* KAsZr2O6 in Amm2, #38, P = 6 GPa: PBEsol V/N 13.5 Å^3/atom
* cubic HfV2O7 in Pa-3, #205, H_i defect: r²SCAN with HSE06 band edges number of unpaired electrons in the +1 charge state 0.00, number of unpaired electrons in the 0 charge state 1
* Ga2AsP(112) [zincblende (110)] with an AlP(110) overlayer, fit 2: r²SCAN+rVV10 with dielectric-dependent hybrid r²SCAN band edges (remark: not checked against measurements) hole barrier from AlP into Ga2AsP -1.05 eV, electron barrier from Ga2AsP into AlP -0.35 eV
* Cs2Hg3Ge2S8 in P-1, #2, temperature: 300 K: r²SCAN+rVV10 intragrain lattice thermal conductivity along a for a grain size of 100 nm 0.46 W/m·K, lattice thermal conductivity along the b axis within a single 100 nm grain 0.37 W/m·K, lattice thermal conductivity along the c axis within a single 100 nm grain 0.34 W/m·K